* Ir3NbV2 (P4/mmm): TM cell volume (Z = 1) 85.57 Å³
* AlCd2AgS4 (I-42m): r²SCAN unit cell volume 372.2 Å³, number of formula units Z 2
* Sr3O5 (C2/m): r²SCAN cell volume V 238.6 Å³, number of formula units Z 2
* BaTiSe3 (barium titanium selenide) (P4mm): AM05 unit cell volume (Z = 1) 126.0 Å³
* Zn11CoSr (C2/m): r²SCAN cell volume V (26 atoms) 404.0 Å³
* ZrNbC2 (P4/mmm): DFT-LDA unit-cell volume 46.10 Å³, number of formula units Z 1
* Sr2Sb2O2Se3 (C2/m): MACE-MPA-0 (machine-learned potential) volume of the unit cell (18 atoms) 441.1 Å³
* UAg2O4 (Cmmm): SevenNet-l3i5 (machine-learned potential) volume of the conventional unit cell 245.7 Å³, number of formula units Z 2, volume per atom 17.55 Å³
* TiCdTl2O4 (Pmn2_1): r²SCAN+rVV10 volume of the unit cell (16 atoms) 297.6 Å³, volume per atom 18.60 Å³
* HgPb2ZnTe4 (C2/m): PET-OMat-S (machine-learned potential) conventional cell volume 492.4 Å³, number of atoms in the cell 16
* K3NaCuCl6 (R-3m): DFT-LDA cell volume V (hexagonal axes) 848.4 Å³, number of formula units Z 3
* NiCoSrBaO6 (F-43m): AM05 cell volume (40 atoms) 450.7 Å³
* Ag16GeSi7S24 (P1): r²SCANh unit-cell volume 1039 Å³, number of formula units Z 1
* AuZr4AsO2 (P-6m2): GGA-PBEsol cell volume V 126.4 Å³, number of atoms in the cell 8
* ordered Ge0.1Si0.9 (I-4): GGA-PBEsol unit cell volume 405.9 Å³, number of atoms in the cell 20
* WTbSrKO6 (F-43m): r²SCAN volume of the conventional unit cell 572.4 Å³, number of atoms in the cell 40
* SnCdSe (P3m1): AM05 cell volume V 74.45 Å³, number of atoms in the cell 3
* monoclinic scandium oxyfluoride: HSE volume of the unit cell (Z = 4) 137.5 Å³, volume per atom 11.46 Å³
* Al4Co5 (I4/mmm): PET-OMat-S (machine-learned potential) unit cell volume 218.3 Å³, number of formula units Z 2, volume per atom 12.13 Å³
* Sm2GeSb (Cmcm): r²SCAN conventional cell volume (16 atoms) 448.5 Å³, volume per atom 28.03 Å³
* Ta2NiS5 (tantalum nickel sulfide) (Cmcm): vdW-DF2 conventional cell volume (Z = 4) 697.0 Å³, volume per atom 21.78 Å³
* AlIn4Mg2Sr (R-3m): r²SCAN volume of the conventional unit cell (hexagonal axes) 619.9 Å³, number of formula units Z 3, volume per atom 25.83 Å³
* NaPa3O8 (Pm-3m): r²SCAN+rVV10 unit-cell volume (Z = 1) 151.8 Å³, volume per atom 12.65 Å³
* Pt5La3Si (Imma): r²SCAN cell volume (Z = 4) 753.1 Å³